MgCu<sub>5</sub> (space group #155); r2SCAN; average Mg Bader charge 1.58 e; average Cu Bader charge -0.32 e
AgSnIrS<sub>3</sub> (space group #63); r2SCAN; average Ag Bader charge 0.18 e; average Sn Bader charge 1.05 e; average Ir Bader charge 0.64 e; average S Bader charge -0.62 e
C<sub>8</sub>H<sub>12</sub>CuN<sub>6</sub>O<sub>6</sub> (space group #2); r2SCAN+rVV10; average Cu Bader charge 1.14 e; average C Bader charge 0.86 e; average O Bader charge -1.00 e; average N Bader charge -0.99 e; average H Bader charge 0.33 e
cadmium oxide (space group #176); r2SCAN; average Cd Bader charge 1.21 e; average O Bader charge -1.21 e
La5Ni2In (space group I4/mcm); r2SCAN; average La Bader charge 0.95 e; average Ni Bader charge -1.48 e; average In Bader charge -1.79 e
Tl2AsHS4 (space group P1); r2SCAN+rVV10; average Tl Bader charge 0.63 e; average As Bader charge 1.14 e; average H Bader charge 0.07 e; average S Bader charge -0.62 e
NbCoAl (space group Amm2); r2SCAN; average Nb Bader charge 0.69 e; average Co Bader charge -1.75 e; average Al Bader charge 1.06 e
La<sub>2</sub>PdPt<sub>3</sub>In<sub>2</sub> (space group #156); r2SCAN; average La Bader charge 1.61 e; average Pd Bader charge -0.70 e; average Pt Bader charge -1.18 e; average In Bader charge 0.52 e
Fe2CoPt6 (space group Fmmm); r2SCAN; average Fe Bader charge 0.94 e; average Co Bader charge 0.57 e; average Pt Bader charge -0.41 e
Rb<sub>4</sub>SiTe<sub>4</sub> (space group #137); r2SCAN+rVV10; average Rb Bader charge 0.79 e; average Si Bader charge 0.91 e; average Te Bader charge -1.01 e
K3La2CeS6 (space group C2/m); r2SCAN+rVV10; average K Bader charge 0.81 e; average La Bader charge 1.92 e; average Ce Bader charge 1.89 e; average S Bader charge -1.36 e
Sr<sub>4</sub>CuSn<sub>8</sub> (space group #25); r2SCAN; average Sr Bader charge 1.37 e; average Cu Bader charge -0.46 e; average Sn Bader charge -0.63 e
TlVF2 (space group R-3m); r2SCAN+U+rVV10; average Tl Bader charge 0.07 e; average V Bader charge 1.60 e; average F Bader charge -0.84 e
NdIr<sub>2</sub>Ge<sub>2</sub> (space group #129); r2SCAN; average Nd Bader charge 1.69 e; average Ir Bader charge -1.13 e; average Ge Bader charge 0.29 e
La2Ni5Zn2 (space group R-3m); r2SCAN; average La Bader charge 1.26 e; average Ni Bader charge -0.44 e; average Zn Bader charge -0.16 e
C<sub>13</sub>H<sub>9</sub>Cu<sub>2</sub>N<sub>3</sub>O<sub>4</sub> (space group #7); r2SCAN+rVV10; average Cu Bader charge 0.72 e; average C Bader charge 0.47 e; average O Bader charge -1.25 e; average N Bader charge -1.38 e; average H Bader charge 0.17 e
Ba4Ga5 (space group P63/mmc); r2SCAN; average Ba Bader charge 0.89 e; average Ga Bader charge -0.71 e
(C<sub>4</sub>H<sub>8</sub>N<sub>10</sub>)Cl<sub>2</sub>·2H<sub>2</sub>O (space group #2); r2SCAN+rVV10; average C Bader charge 1.41 e; average H Bader charge 0.50 e; average O Bader charge -1.23 e; average N Bader charge -0.77 e; average Cl Bader charge -0.75 e
Mn2Co4Ga2C (space group I4/mmm); r2SCAN; average Mn Bader charge 0.59 e; average Co Bader charge -0.10 e; average Ga Bader charge 0.22 e; average C Bader charge -1.25 e
CaPtIrO<sub>6</sub> (space group #163); r2SCAN; average Ca Bader charge 1.67 e; average Pt Bader charge 1.71 e; average Ir Bader charge 2.20 e; average O Bader charge -0.93 e
AuAlTe<sub>2</sub> (space group #49); r2SCAN+rVV10; average Au Bader charge -0.20 e; average Al Bader charge 1.97 e; average Te Bader charge -0.89 e
LiTl<sub>2</sub>SrBr<sub>5</sub> (space group #36); r2SCAN+rVV10; average Li Bader charge 0.90 e; average Tl Bader charge 0.69 e; average Sr Bader charge 1.58 e; average Br Bader charge -0.77 e
C<sub>2</sub>H<sub>5</sub>Cl<sub>5</sub>GaP<sub>5</sub> (space group #14); r2SCAN+rVV10; average Ga Bader charge 1.64 e; average C Bader charge -0.33 e; average P Bader charge 0.35 e; average H Bader charge 0.07 e; average Cl Bader charge -0.61 e
Rb<sub>3</sub>Co(NO<sub>3</sub>)Cl<sub>4</sub> (space group #62); r2SCAN+U; average Rb Bader charge 0.89 e; average Co Bader charge 1.20 e; average N Bader charge 0.88 e; average Cl Bader charge -0.74 e; average O Bader charge -0.60 e